Calculated properties

CdZn3Se4 [Amm2], In atom occupying a Cd lattice site, growth conditions giving the lowest defect formation energy by r2SCAN+rVV10 with HSE06 band edges → midgap formation energy -0.21 eV
cadmium arsenate (Cd3(AsO4)2) [P2_1/c], interstitial Cd, growth conditions giving the lowest defect formation energy by r2SCAN with HSE06 band edges (remark: further charges may be stable) → midgap formation energy -1.24 eV
sulvanite Cu3NbTe4, interstitial Te, growth conditions giving the lowest defect formation energy by r2SCAN+rVV10 with HSE06 band edges (remark: further charges may be stable) → midgap formation energy 2.34 eV
BiCuO2 [P21/m], F on O's site, site 2e at 0.12 0.25 0.7, in the growth that favours it most by r2SCAN+rVV10 with HSE06 band edges → midgap formation energy 0.68 eV